Calculated properties

At the r2SCAN level, ScNi2Ge (Cmcm) shows a density of 6.91 g/cm³, an energy above competing phases of 67 meV/atom, a cohesive energy of 4.90 eV/atom and a states at Fermi level of 0.44 per eV per atom.
According to r2SCAN, CdNa₂O₂ (Cc) has a density of 4.46 g/cm³ and a cohesive energy of 3.10 eV/atom.
At the r2SCAN+rVV10 level, K2ZnMo2O8·2H2O (P-1) shows a density of 3.42 g/cm³, an energy above competing phases of -8 meV/atom and a cohesive energy of 4.65 eV/atom.
At the r2SCAN level, MnLiB₄ (P6/mmm) shows a density of 3.46 g/cm³, an energy above competing phases of 100 meV/atom, a cohesive energy of 5.17 eV/atom and a states at Fermi level of 0.23 per eV per atom.
At the r2SCAN level, yttrium niobate (P2/c) shows a density of 5.57 g/cm³, an energy above competing phases of -109 meV/atom and a cohesive energy of 7.11 eV/atom. In the lab, YNbO4 (C2/c) shows a density of 5.52 g/cm³.
According to r2SCAN, CoRuSe4 (P21/c) has a density of 7.54 g/cm³, an energy above competing phases of 22 meV/atom, a cohesive energy of 3.93 eV/atom and a states at Fermi level of 0.25 per eV per atom.
According to r2SCAN+U+rVV10, CrKCs₂Cl₆ (Fm3̄m) has a density of 3.21 g/cm³ and an energy above competing phases of -7 meV/atom.
At the r2SCAN level, Al₂GaIn₃O₉ (Cm) shows a density of 6.12 g/cm³ and a cohesive energy of 5.20 eV/atom.